First-principles data

| formula | space group | system | theory | remark | result |
|---|---|---|---|---|---|
| lead copper gold oxide (PbCu4Au3O12) | Cmmm | - | r2SCAN meta-GGA | - | ρ 9.06 g/cm^3; formation energy ΔE_cp relative to the most competing phases 55 meV/atom; cohesive energy per atom 3.62 eV atom⁻¹; N(E_F) 0.37 per eV per atom |
| RbK2CmV2O8 | P-3m1 | - | r2SCAN meta-GGA | - | Cm 5f orbital occupancy per atom 7.1; center of gravity of occupied Cm 5f states relative to the valence band edge E_v -0.65 eV; number of 3d electrons per vanadium atom in filled states 3.0; occupied V 3d band center relative to the valence band maximum -3.59 eV; number of 2p electrons per oxygen atom in filled states 4.9; occupied O 2p band center relative to the valence band maximum -2.54 eV |
| NbRhGe | F-43m | - | r2SCAN meta-GGA | - | electron Fröhlich coupling constant 0.145; polaron binding energy E_pol (electron) 5.2 meV; electron polaron effective mass 0.24 mₑ; Fröhlich coupling constant α for holes 0.197; stabilisation energy of the hole polaron 7.1 meV; polaron mass for holes 0.45 mₑ |
| CaMnOS | Cmc2_1 | - | r2SCAN meta-GGA | - | mean Bader effective charge Q_B of Ca 1.55 e; mean Bader effective charge Q_B of Mn 1.29 e; mean Bader effective charge Q_B of O -1.42 e; mean Bader effective charge Q_B of S -1.42 e |
| AcMgSnBr | R-3m | - | HSE06 hybrid DFT | - | calculated minimum vertical gap between the valence and conduction bands 1.40 eV; calculated band gap including spin-orbit coupling 0.89 eV; calculated lowest direct bandgap including spin-orbit interaction 1.37 eV |
| zirconium aluminum carbide (Zr3Al4C6) | R-3m | CB electrons | r2SCAN with spin–orbit coupling | The undoped crystal's own electrons and holes change the coefficient by 10 μV/K or more up to 10²¹ per cm³ at 300 K, up to 10²¹ at 600 K and up to 10²¹ at 900 K, and the second set's often at heavier doping and lower temperature too. Those values, of which some even have their sign reversed, hang on the overlap, and on giving electrons and holes the same relaxation time. r2SCAN can close a real gap. HSE06 gives these bands no gap | thermopower S with 1e+20 carriers/cm³ at 600 K 3 uV/K; thermopower S with 1e+21 carriers/cm³ at 600 K -1 uV/K |
| barium fluoride (BaF4) | R-3m | - | r2SCAN shifted to the HSE06 gap | - | long-wavelength index of refraction 2.16; clamped-ion dielectric permittivity ε(∞) 4.67; optical anisotropy Δn in the long-wavelength limit 1.587; birefringence value (Δn) at λ = 589 nm 2.261; photon energy hν at the 1 per micron onset of direct absorption 3.13 eV |
| TlClO4 | Pnma | p-type carriers | r2SCAN with spin–orbit coupling | - | maximum power factor divided by relaxation time at room temperature 8.4 ×10¹⁰ W/(m K² s); maximum power factor divided by relaxation time at 600 K 15 ×10¹⁰ W/(m K² s); maximum power factor divided by relaxation time at 900 K 18 ×10¹⁰ W/(m K² s) |
| lead fluoride (PbF4) | I4/mmm | - | HSE06 hybrid DFT | - | clamped-ion dielectric permittivity ε(∞) 2.65; refractive index (RI) 1.63; birefringence δ 0.008; normal-incidence reflectance below the band gap 0.057; α_e 5.98 Å³ per formula unit |
| intermetallic ZrCu4ZnAl2 | R-3m | - | r2SCAN meta-GGA | - | imaginary dielectric function ε_2 (interband only) at 0.5 eV 47; imaginary dielectric function ε_2 (interband only) at 0.75 eV 33; imaginary dielectric function ε_2 (interband only) at 1 eV 38; imaginary dielectric function ε_2 (interband only) at 1.25 eV 30; imaginary dielectric function ε_2 (interband only) at 1.5 eV 24; imaginary dielectric function ε_2 (interband only) at 2 eV 16 |
| K2Cu2GeS4 | P2/c | - | r2SCAN meta-GGA | - | number of 4p electrons per germanium atom in filled states 2.2; number of 3p electrons per sulfur atom in filled states 4.9; occupied S 3p band center relative to the valence band maximum -3.38 eV |
| Ba3(BO3)P | P6_3/mmc | - | r2SCAN meta-GGA | - | average on-site harmonic force constant for barium 81 N/m; average on-site harmonic force constant for boron 579 N/m; average on-site harmonic force constant for phosphorus 52 N/m; average on-site harmonic force constant for oxygen 266 N/m |